Simulation summary

## monoclinic As1 Te2 (C2/m)
r2SCAN+D4 results
sliding energy barrier: 2.39 meV/Å²

## trigonal Sb2 Se2 Te1 (P-3c1)
r2SCAN+D4 results
sliding energy barrier: 2.10 meV/Å²
sliding barrier ΔE_slide (larger value if there are two inequivalent gaps): 2.10 meV/Å²

## orthorhombic Ni2 Te1 (Cmcm)
r2SCAN+rVV10 results
sliding energy barrier: 8.92 meV/Å²
sliding barrier ΔE_slide (larger value if there are two inequivalent gaps): 8.92 meV/Å²